First-principles data

Q: What does PBEsol give for FePd2 (Pnma)?
A: The cell volume V (12 atoms) is 165.2 Å³.

Q: What does HSE06 give for CoPd3Ni8 (C2/m)?
A: The unit cell volume is 299.5 Å³ and the number of formula units Z is 2.

Task: estimate the HISS result for Zr2SiGe3 (Amm2).
Answer: volume of the unit cell 208.9 Å³, number of formula units Z 2 and volume per atom 17.41 Å³

Q: What does LAK give for Ba3In2O5F2 (I4/mmm)?
A: The unit cell volume is 411.4 Å³ and the number of formula units Z is 2.

Task: estimate the HSE06 result for RuGe (P6/mmm).
Answer: cell volume V (Z = 3) 98.01 Å³

Q: What does PET-MAD-S 1.6 (machine-learned potential) give for ZrTaC2 (P4/nmm)?
A: The unit cell volume is 96.56 Å³, the number of formula units Z is 2 and the volume per atom is 12.07 Å³.

Task: estimate the SevenNet-l3i5 (machine-learned potential) result for CrCo2Se4 (C2/m).
Answer: volume of the unit cell 244.5 Å³, number of formula units Z 2 and volume per atom 17.46 Å³

Q: What does PBEsol give for MgCd4O5 (I-4)?
A: The volume of the unit cell (20 atoms) is 303.0 Å³ and the volume per atom is 15.15 Å³.

Task: estimate the MACE-MPA-0 (machine-learned potential) result for CdCl2 (P42/mnm).
Answer: volume of the unit cell (Z = 2) 160.9 Å³

Task: estimate the MS-PBEl result for HfZrAg (I4mm).
Answer: unit cell volume (Z = 2) 124.5 Å³

Task: estimate the PET-OMAD-S (machine-learned potential) result for Ti3NbAl6Pt6 (Pmm2).
Answer: cell volume 242.5 Å³ and number of formula units Z 1

Task: estimate the r²SCAN result for Mn2CoPb3 (Cmmm).
Answer: unit cell volume 264.5 Å³ and number of atoms in the cell 12

Task: estimate the PBEsol result for Au2In6Bi (P-3m1).
Answer: cell volume V 471.0 Å³, number of atoms in the cell 18 and volume per atom 26.17 Å³

Task: estimate the GFN1-xTB (tight binding) result for In6P5As (Cm).
Answer: unit cell volume 643.7 Å³, number of formula units Z 2 and volume per atom 26.82 Å³

Task: estimate the vdW-DF3-opt2 result for Cu5Cd2Al (I4/mmm).
Answer: conventional cell volume 223.2 Å³ and number of atoms in the cell 16

Q: What does rVV10 give for As2Se3 (P-3m1)?
A: The unit cell volume (5 atoms) is 123.1 Å³ and the volume per atom is 24.63 Å³.

Task: estimate the WC result for La2Rh4NiPdB2 (I4/mmm).
Answer: volume of the conventional unit cell 302.7 Å³ and number of formula units Z 2

Q: What does r²SCAN give for Hf3Sn (Pm-3m)?
A: The unit cell volume is 86.15 Å³ and the number of atoms in the cell is 4.

Task: estimate the r²SCAN result for Mo3SnN (Pm-3m).
Answer: unit-cell volume (Z = 1) 72.20 Å³ and volume per atom 14.44 Å³

Q: What does r2SCAN+rVV10 give for WPtAu (I4mm)?
A: The unit cell volume is 94.92 Å³, the number of formula units Z is 2 and the volume per atom is 15.82 Å³.

Q: What does PBE give for ZrSiC2 (P63mc)?
A: The volume of the conventional unit cell is 107.8 Å³, the number of atoms in the cell is 8 and the volume per atom is 13.48 Å³.

Task: estimate the r2SCAN+rVV10 result for BiScSe3 (Fddd).
Answer: unit cell volume 2235 Å³ and number of formula units Z 16

Task: estimate the PET-OMAD-S (machine-learned potential) result for cubic ZrN.
Answer: volume of the unit cell (Z = 4) 94.23 Å³

Task: estimate the PBEsol+D3 result for Ca2CdZn3Te6 (P3m1).
Answer: unit cell volume 385.3 Å³ and number of formula units Z 1

Task: estimate the r2SCAN+D4 result for Pt3O6(NO2)(NO3) (P312).
Answer: volume of the conventional unit cell 218.9 Å³ and number of atoms in the cell 16

Q: What does r²SCAN give for HfNbO4 (I-4m2)?
A: The conventional cell volume (Z = 2) is 162.4 Å³ and the volume per atom is 13.53 Å³.

Q: What does r²SCAN give for KC2N3 (R3)?
A: The volume of the conventional unit cell (hexagonal axes) is 471.6 Å³ and the number of formula units Z is 6.

Task: estimate the PBEsol result for Si (I4/mmm).
Answer: unit-cell volume (2 atoms) 28.31 Å³ and volume per atom 14.15 Å³

Task: estimate the PBEsol result for orthorhombic KNbO3.
Answer: cell volume (10 atoms) 128.3 Å³ and volume per atom 12.83 Å³

Task: estimate the r²SCAN result for NbB2 (R-3m).
Answer: conventional cell volume (hexagonal axes, Z = 3) 95.07 Å³

Q: What does r²SCAN give for Ti3Ni2Pt (P2/m)?
A: The cell volume is 84.36 Å³ and the number of formula units Z is 1.

Q: What does r2SCAN+D4 give for Pt2TeCl6 (P-1)?
A: The unit cell volume is 483.1 Å³ and the number of atoms in the cell is 18.